First-principles data

Ti2Si3 (Fmmm), neutral Si vacancy (site 1 of 2), 30-atom cell / HSEsol / DOS within ~0.4 eV of E_F 0.386 states/eV per atom
trigonal Nb2 S8 Ta1 W1 (P3m1) / rVV10 / DOS within ~0.4 eV of E_F 0.533 states/eV per atom / G_Hill 25.82 GPa / E_Hill 67.02 GPa / elastic stiffness coefficient c11 182.5 GPa / elastic stiffness coefficient c12 62.42 GPa / elastic stiffness coefficient c13 11.25 GPa
orthorhombic Cd1 Sb2 Sn1 Sr1 (Cmc2_1) / PBEsol / DOS within ~0.4 eV of E_F 0.190 states/eV per atom
tetragonal Hf1 Mn2 Ta1 (P4/mmm) / OFR2 / DOS within ~0.4 eV of E_F 0.848 states/eV per atom / spin polarization near the Fermi level -31.12 % / highest spin moment of any atom 0.385 μB
orthorhombic Ag1 Ba2 O4 (Fmmm) / PBEsol / DOS within ~0.4 eV of E_F 0.470 states/eV per atom
TiV2Si6 (C222) / MS-B86bl / DOS within ~0.4 eV of E_F 0.357 states/eV per atom
Zr6MoAg (C2/m), Re substituting for Mo, 1 in 4 / HSE06 / DOS within ~0.4 eV of E_F 0.814 states/eV per atom
Pt4Ag2InGa (P4/mmm) / MS-B86bl / DOS within ~0.4 eV of E_F 0.284 states/eV per atom
orthorhombic Al1 Co2 Ni1 Pt1 Si1 (I2_12_12_1), -1.5% (100) biaxial strain, out-of-plane dimension fixed / optB88-vdW / DOS within ~0.4 eV of E_F 0.884 states/eV per atom
L12 FePt3 (Pm-3m) / vdW-DF-cx (remark: not the ground state) / DOS within ~0.4 eV of E_F 1.118 states/eV per atom / spin polarization near the Fermi level -41.62 % / highest spin moment of any atom 3.204 μB [lab value: ordered moment 3.3 μB (Cu3Au type, for Fe, 0 K, saturation moment)]
orthorhombic Al2 Cr1 Mn1 V4 (Pmmm), 2/2 SL / r2SCAN / DOS within ~0.4 eV of E_F 1.003 states/eV per atom
CsCl-type CoSi (Pm-3m), no spin / PBEsol / DOS within ~0.4 eV of E_F 0.911 states/eV per atom / total energy with respect to the ferromagnetically initialised solution 11.27 meV per Co atom
La3YSc4Sb4 (I4mm) / PBEsol / DOS within ~0.4 eV of E_F 1.168 states/eV per atom / G_Hill 35.88 GPa / E_Hill 91.82 GPa / frequency of the highest optical mode at Γ in the computed cell 238.9 cm⁻¹ / mixing enthalpy with respect to P4/nmm YScSb and P4/nmm LaScSb 11.45 meV atom⁻¹ / Hill-averaged Poisson ratio 0.280
rhombohedral Fe1 Nb3 Zr2 (R-3m) / HSE12s / DOS within ~0.4 eV of E_F 0.646 states/eV per atom
hexagonal Al9 Ni2 Sr1 (P6/mmm), V_Al^0 (2-fold site), supercell size: 24 atoms / HSE06 / DOS within ~0.4 eV of E_F 0.208 states/eV per atom
monoclinic tungsten diarsenide (WAs2) (C2/m), Pt_W, 16.7% Pt substitution / LDA / DOS within ~0.4 eV of E_F 0.433 states/eV per atom
rhombohedral Cu2 Pd3 (R-3m) / HISS / DOS within ~0.4 eV of E_F 0.605 states/eV per atom
tetragonal Ge1 Ru4 Sn1 Zn2 (P4/mmm), Mg_Sn, sublattice concentration 1/4 / r2SCAN / DOS within ~0.4 eV of E_F 0.929 states/eV per atom
monoclinic Al1 Ga6 N2 Sb5 (Cm) / TASK / DOS within ~0.4 eV of E_F 0.068 states/eV per atom
Fe2Se3 (R-3), spins ferromagnetic / OFR2 / DOS within ~0.4 eV of E_F 0.984 states/eV per atom / spin polarization near the Fermi level -28.44 % / highest spin moment of any atom 1.718 μB
cubic Cr4 Hf1 W1 (F-43m), Mn_Cr, sublattice concentration 1/16 / PBEsol / DOS within ~0.4 eV of E_F 1.130 states/eV per atom
CaLaGa4 (F-43m) / rev-vdW-DF2 / DOS within ~0.4 eV of E_F 0.549 states/eV per atom
orthorhombic Al3 Ga1 Zr2 (Fmmm) / PBEsol / DOS within ~0.4 eV of E_F 0.440 states/eV per atom
hexagonal Pd6 Sb4 Y1 (P-6m2) / HSE06 / DOS within ~0.4 eV of E_F 0.325 states/eV per atom
cubic Cu4 Zn1 Zr1 (F-43m), Cu_Zr^0, supercell size: 24 atoms / PBEsol / DOS within ~0.4 eV of E_F 0.454 states/eV per atom
tetragonal Ir1 Nb2 Rh1 (P4/mmm) / r2SCAN-L / DOS within ~0.4 eV of E_F 0.861 states/eV per atom
W5Si3 (C2/c), Bi substituting for W (15-fold site), 1 in 20 / AM05 / DOS within ~0.4 eV of E_F 0.568 states/eV per atom
rhombohedral Nb4 S1 Se7 (R3m) / HSE06+D3(BJ) / DOS within ~0.4 eV of E_F 0.530 states/eV per atom
VZn3 (Fmmm) / AM05 / DOS within ~0.4 eV of E_F 0.742 states/eV per atom / spin polarization near the Fermi level 56.77 % / highest spin moment of any atom 1.939 μB
TaPt2 (Immm), neutral H interstitial, 27-atom cell / TM / DOS within ~0.4 eV of E_F 0.492 states/eV per atom
tetragonal Co1 Cr1 V4 (P4/mmm) / TM / DOS within ~0.4 eV of E_F 1.060 states/eV per atom
hexagonal B4 Ca1 Sc1 (P6/mmm), Lu_Sc, sublattice concentration 1/4 / r2SCAN / DOS within ~0.4 eV of E_F 0.218 states/eV per atom